{"formula": "TlK2InCl4", "sg": "P2/m", "xc": "LDA", "remark": "without LO-TO splitting", "highest Γ-point phonon frequency [cm^-1]": 163}
{"formula": "Zn4MnS5", "sg": "Cm", "xc": "r²SCAN", "energy offset ΔE to the next same-spin valence band [eV]": 0.01}
{"formula": "Na2TbPuTe4", "sg": "P2/m", "xc": "r²SCAN+rVV10", "ΔH_f [eV/atom]": -1.47}
{"formula": "NdCoAsO", "sg": "P4/nmm", "xc": "r²SCAN", "net non-4f magnetic moment [μB per formula unit]": 0.58, "magnetization μ₀M without 4f moments [T]": 0.10, "Fermi-level spin polarization in percent (4f moments excluded)": 35}
{"formula": "Pb4CdS3Se2", "sg": "R3m", "case": "(11-20) surface, 6.2 Å film", "xc": "EV93", "remark": "doubtful: the cell's symmetry or starting geometry may have kept it from a lower structure", "conduction band minimum below the vacuum level [eV]": 3.35}
{"formula": "Sr2GaAlS5", "sg": "Cmc2_1", "xc": "r²SCAN", "refractive index n_a (E ∥ a)": 2.308, "index of refraction for b-polarized light": 2.227, "refractive index for polarisation parallel to the c-axis": 2.273}
{"formula": "Mg4Rh", "sg": "Pbam", "xc": "r²SCAN", "ε_2^inter(0.5 eV)": 54, "ε_2^inter(0.75 eV)": 35, "ε_2^inter(1 eV)": 27, "ε_2^inter(1.25 eV)": 14, "ε_2^inter(1.5 eV)": 13, "ε_2^inter(2 eV)": 14}
{"formula": "BiW2O2Cl8", "sg": "P-1", "xc": "r²SCAN+U+rVV10", "average net Bader charge per Bi atom [e]": 1.73, "average net Bader charge per W atom [e]": 2.46, "average net Bader charge per O atom [e]": -1.13, "average net Bader charge per Cl atom [e]": -0.55}